With r²SCAN+rVV10, we obtain for RbNbH<sub>2</sub>Cl<sub>8</sub> [P-1] a formation energy relative to the convex hull of 27 meV/atom, an E<sub>coh</sub> per atom of 3.30 eV atom⁻¹ and a density of 2.49 g/cm^3.
Calculations on Ca<sub>2</sub>MnSnCl<sub>8</sub> [P2/m] with r²SCAN+U+rVV10 yield a formation energy relative to the convex hull of 36 meV/atom, a density of 2.79 g/cm^3 and a formation energy with SOC of -2.023 eV atom⁻¹.